hybrid DFT (HSE06) run on OI-HfO2, nitrogen incorporated on the oxygen sublattice (N_O), Wyckoff site 8c, atomic coordinates 0.13, 0.71, 0.37 finished: transition level above valence band (+3/+2) = 1.60 eV, transition level below conduction band (+3/+2) = 4.37 eV, transition level above valence band (0/-1) = 2.40 eV, transition level below conduction band (0/-1) = 3.56 eV
DFT (r2SCAN) run on monoclinic O2Zr (space group P2_1/c), indium incorporated on the zirconium sublattice (In_Zr) finished: transition level above valence band (0/-1) = 0.08 eV
r2SCAN with HSE06 band edges run on triclinic HfO4Ti (space group P-1), titanium-site vacancy (V_Ti) finished: transition level above valence band (-1/-2) = 1.89 eV, transition level below conduction band (-1/-2) = 3.02 eV, transition level above valence band (-2/-4) = 2.15 eV, transition level below conduction band (-2/-4) = 2.77 eV
hybrid DFT (HSE06) run on Sr2ScGaS5 (space group Cmc21), Mg on Ga's site (remark: further charges may be stable) finished: transition level above valence band (+1/-1) = 0.40 eV, transition level below conduction band (+1/-1) = 2.53 eV
DFT (r2SCAN) run on glassy Al40O60, calcium incorporated on the aluminum site (Ca_Al), site average (remark: the same calculation in HSE06 failed its lab check; a learned potential made the glass) finished: transition level above valence band (0/-1) = 0.52 eV
hybrid DFT (HSE06) run on monoclinic AsFHg2O4 (space group C2/c), oxygen self-interstitial (O_i) finished: transition level above valence band (+1/0) = 0.98 eV, transition level below conduction band (+1/0) = 1.23 eV, transition level above valence band (0/-2) = 2.02 eV, transition level below conduction band (0/-2) = 0.18 eV
hybrid DFT (HSE06) run on monoclinic Bi2O5Sr2 (space group P2_1/m), tin incorporated on the bismuth sublattice (Sn_Bi), Wyckoff 2e, x = 0.62, y = 0.25, z = 0.04 finished: transition level above valence band (+1/-1) = 2.03 eV, transition level below conduction band (+1/-1) = 1.18 eV
r2SCAN+rVV10 with HSE06 band edges run on rhombohedral HgIn4P4S (space group R3m), tin incorporated on the indium sublattice (Sn_In), Wyckoff position 3a (0, 0, 0.4) finished: transition level above valence band (+1/0) = 1.16 eV, transition level below conduction band (+1/0) = 0.01 eV
hybrid DFT (HSE06) run on rhombohedral CdSe2Zn (space group R3m), neodymium incorporated on the cadmium sublattice (Nd_Cd) (remark: 4f levels left out) finished: transition level above valence band (+1/0) = 1.71 eV, transition level below conduction band (+1/0) = 0.02 eV
hybrid DFT (HSE06) run on trigonal Al3Ge2O14SbSr3 (space group P321), lithium incorporated on the strontium sublattice (Li_Sr) (remark: further charges may be stable) finished: transition level above valence band (0/-1) = 1.01 eV, transition level below conduction band (0/-1) = 4.46 eV
hybrid DFT (HSE06) run on pyrochlore Ge2In2O7, nitrogen incorporated on the oxygen sublattice (N_O), Wyckoff position 8a (0.12, 0.12, 0.12) (remark: further charges may be stable) finished: transition level above valence band (+1/0) = 0.48 eV, transition level below conduction band (+1/0) = 2.61 eV, transition level above valence band (0/-1) = 0.57 eV, transition level below conduction band (0/-1) = 2.52 eV
hybrid DFT (HSE06) run on beta-N4Si3 (space group P6_3/m), arsenic incorporated on the nitrogen sublattice (As_N), Wyck. 6h, x/a = 0.33, y/b = 0.3, z/c = 0.25 (remark: further charges may be stable) finished: transition level above valence band (+2/0) = 0.96 eV, transition level below conduction band (+2/0) = 4.81 eV, transition level above valence band (0/-3) = 5.16 eV, transition level below conduction band (0/-3) = 0.60 eV, transition level above valence band (-3/-4) = 5.29 eV, transition level below conduction band (-3/-4) = 0.48 eV
hybrid DFT (HSE06) run on glassy Si36.36O45.45N18.18, tin incorporated on the silicon site (Sn_Si), site average (remark: this method failed its lab check in oxides; a learned potential made the glass; HSE06 spreads holes too much in silica; the carrier often lies away from the defect) finished: transition level above valence band (+1/0) = 0.13 eV, transition level below conduction band (+1/0) = 5.33 eV
DFT (r2SCAN) run on monoclinic Ga2O3, vacancy–beryllium defect pair (V_Ga–Be_Ga) (remark: Be_Ga–v_Ga can rearrange into a lower defect) finished: transition level above valence band (-2/-3) = 1.57 eV
hybrid DFT (HSE06) run on Ba2P2S6 (space group P21/c), As on S's site, site 4e at 0.31 0.53 0.25 finished: transition level above valence band (+3/+2) = 0.26 eV, transition level below conduction band (+3/+2) = 4.04 eV, transition level above valence band (+2/+1) = 0.35 eV, transition level below conduction band (+2/+1) = 3.94 eV, transition level above valence band (+1/0) = 1.14 eV, transition level below conduction band (+1/0) = 3.15 eV
r2SCAN with HSE06 band edges run on hexagonal BBaFO3Zn (space group P-6), fluorine-site vacancy (V_F) finished: transition level above valence band (+1/-1) = 3.96 eV, transition level below conduction band (+1/-1) = 1.51 eV
DD-RSH-CAM run on monoclinic ClDyMoO4 (space group C2/m), nitrogen incorporated on the oxygen sublattice (N_O), 8j site at (0.2, 0.31, 0.15) (remark: 4f levels left out) finished: transition level above valence band (+1/-1) = 2.41 eV, transition level below conduction band (+1/-1) = 2.83 eV
DD-RSH-CAM run on monoclinic CaGeO5Ti (space group C2/c), oxygen-site vacancy (V_O), Wyckoff 4e, x = 0, y = 0.07, z = 0.25 (remark: further charges may be stable; By its imaginary polar vibration the perfect crystal would distort at 0 K, and these numbers are for the undistorted form) finished: transition level above valence band (+2/+1) = 4.54 eV
r2SCAN with HSE06 band edges run on wurtzite ZnSe (space group P63mc), As on Se's site (remark: further charges may be stable) finished: transition level above valence band (0/-1) = 0.70 eV, transition level below conduction band (0/-1) = 1.75 eV; vs experimental value: ZnSe (F-43m): defect level above the valence band = 110 meV (for As, acceptor, approximate value), defect level above the valence band = 110 meV, or 0.11 eV (for As, acceptor)
DD-RSH-CAM run on monoclinic Cu2MgS3SeSi (space group Cm), aluminum incorporated on the magnesium sublattice (Al_Mg) finished: transition level above valence band (+1/0) = 2.68 eV, transition level below conduction band (+1/0) = 0.69 eV, transition level above valence band (0/-1) = 3.04 eV, transition level below conduction band (0/-1) = 0.33 eV
DFT (r2SCAN) run on A-La2O3, strontium–nitrogen defect pair (Sr_La–N_O) (remark: the host may rearrange around N_O–Sr_La(+2)) finished: transition level above valence band (+3/+2) = 0.95 eV
DFT (r2SCAN) run on bixbyite In2O3 (space group Ia-3), C on O's site next to Si on In's site (remark: C_O–Si_In(+3) has rearranged away from the named sites; at or just beyond a band edge in HSE06) finished: transition level above valence band (+3/0) = 1.90 eV
r2SCAN with HSE06 band edges run on InNbO4 (space group C2/m), interstitial In (remark: further charges may be stable) finished: transition level above valence band (+3/+1) = 2.75 eV, transition level below conduction band (+3/+1) = 2.30 eV
hybrid DFT (HSE06) run on monoclinic O3PbTi (space group C2/c), lead self-interstitial (Pb_i) finished: transition level above valence band (+1/0) = 2.83 eV, transition level below conduction band (+1/0) = 1.03 eV, transition level above valence band (0/-2) = 3.20 eV, transition level below conduction band (0/-2) = 0.66 eV